[r2SCAN shifted to the HSE06 gap with spin–orbit coupling] orthorhombic Na₂Pb₂(CO₃)₃ (Amm2): refractive index extrapolated to infinite wavelength = 1.79, electronic dielectric constant = 3.20, real part of the complex refractive index at 589 nm = 1.83, birefringence Δn at long wavelengths = 0.100, refractive-index anisotropy at 589 nm = 0.117, ν_d = 28
[r2SCAN-L] cubic Fe₂Al₃Si (Fd-3m), Ge incorporated on the Si sublattice (GeSi), 1 of 4 replaced: density of states N(E) averaged over approximately E_F ± 0.4 eV = 0.581 states/eV per atom
[PET-OMAD-S+D3(BJ) (machine-learned potential)] Sr3Ca3As4Sb2 (P-62m): G_VRH = 23.10 GPa, aggregate Young's modulus Y (VRH) = 59.24 GPa, c11 = 66.66 GPa, c12 = 34.68 GPa, c13 = 30.33 GPa, c33 = 84.73 GPa
[r2SCAN] beta-copper divanadate (C2/c): hull distance = 0.0 meV/atom, E_coh per atom = 5.25 eV per atom, density = 3.87 g/cm³ [experiment: density = 3.86 g/cm³ (β (ziesite), measured specific gravity, synthetic)]
[r2SCAN] La3(BO3)S3 (P-1): calculated minimum direct energy gap = 2.00 eV
[r2SCAN] monoclinic Li₃Bi₂PuS₆ (C2/m): unsigned on-site spin magnetic moment (Pu, w/ SOC) = 4.55 μB
[rigid-ion Morse (force field)] Mg2Zn3O5 (Imm2), -4.5% biaxial strain in the (001) plane: cell volume per atom = 11.5 Å3/atom
[r2SCAN] trigonal GdIn₃O₆ (P-3m1): net magnetization = 0.00 μB/atom
[r2SCAN+rVV10] 1T-PtSe2 (P-3m1): density of electronic states at ε_F = 0.081 per eV per atom
[r2SCAN] triclinic Pr₂SiO₄(CN₂) (P-1): rms displacement of C along the a axis at 298 K = 0.075 Å, r.m.s. amplitude of vibration of carbon parallel to the b axis at 298 K = 0.085 Å, rms thermal displacement of C atoms parallel to c at 298 K = 0.118 Å, rms displacement of O along the a axis at 298 K = 0.084 Å, r.m.s. amplitude of vibration of oxygen parallel to the b axis at 298 K = 0.092 Å, rms thermal displacement of O atoms parallel to c at 298 K = 0.084 Å
[r2SCAN with spin–orbit coupling] Na2Mo2O7 (Cmce): SOC-induced valence-band spin splitting = 0.00 meV, valence-band spin-splitting coefficient α = 0.00 eV Å, spin-orbit-induced spin splitting in the conduction band = 0.00 meV, conduction-band spin-splitting constant α = 0.00 eV Å
[HSE06] tetragonal B₂AsN (P-4m2), +0.5% (001) biaxial strain: a = 2.986 Å, c-axis lattice parameter = 4.256 Å, density = 4.837 g/cm³, nearest-neighbor distance averaged over all atoms = 1.777 Å, distance from boron to the closest atom in its first coordination shell = 1.712 Å, longest B bond length in the first coordination shell = 1.712 Å
[r2SCAN] monoclinic ErMoO₄F (P2₁/c): upper limit of the phonon spectrum = 998 cm⁻¹, frequency of the uppermost LO branch as q → 0 = 998 cm⁻¹, phonon band center = 362 cm⁻¹, Debye temperature from the mean lattice vibrational frequency = 694 K, widest phononic band gap = 233 cm⁻¹, zero-point energy = 67.3 meV/atom
[r2SCAN] orthorhombic SrCaZnAs₂ (Cmc2₁): Frohlich parameter (hole) = 0.76, electron Fröhlich coupling constant = 0.71
[HSE06] orthorhombic Li₅AgCu (Imm2) (remark: doubtful: it relaxed to a cell whose proportions differ from the given one's by over 8%): density of states N(E) averaged over approximately E_F ± 0.2 eV = 0.305 states/eV per atom
[r2SCAN+rVV10] C30H16Cl2CuN4O4 (P-1): formation enthalpy = -0.13 eV per atom